{"compound": "Mo-In compound MoIn4", "space_group": "Im-3m", "method": "r²SCAN+rVV10", "spin polarization P of the electric current (P < 0 for minority spin) [%]": 0.00, "√⟨v_F²⟩ [10⁵ m/s]": 4.47, "minimum plasma energy ħω_p over all directions [eV]": 1.21, "resistivity–MFP product [10⁻¹⁶ Ω m²]": 161.9, "ρ0λ along the optimal transport axis [10⁻¹⁶ Ω m²]": 161.9, "ρλ along the worst axis [10⁻¹⁶ Ω m²]": 161.9}
{"compound": "Rh2InTe", "space_group": "P21/c", "method": "DFT (r2SCAN)", "spin polarization P of the electric current (P < 0 for minority spin) [%]": 0.00, "minimum plasma energy ħω_p over all directions [eV]": 1.94, "ħω_p (largest principal component) [eV]": 3.28, "resistivity–MFP product [10⁻¹⁶ Ω m²]": 33.4, "ρ0λ along the optimal transport axis [10⁻¹⁶ Ω m²]": 21.3, "ρλ along the worst axis [10⁻¹⁶ Ω m²]": 57.8}